DFT results

Formula  Space group  Case  Method  Calculated band-gap energy [eV]
MgGe0.75Si0.25As2  I-42d  random alloy  HSE06  1.70
Y2OS2  P21/c, monoclinic  -  DD-RSH-CAM with spin-orbit coupling  4.03
LaMgAgIn  F-43m  -  r2SCAN  0.00
C10H10Br2N2Pd  C2/m, monoclinic  -3% biaxial strain parallel to (100)  sX-LDA  3.23
NbF4  I4/mmm  -  optB86b-vdW  0.38
Sr2EuI6  C2/m, monoclinic  -  HSE06  3.29
Na5Ca3Pd  P-62m, hexagonal  -  r2SCAN  0.00
PbSH2  Cm, monoclinic  -  HSE06  2.33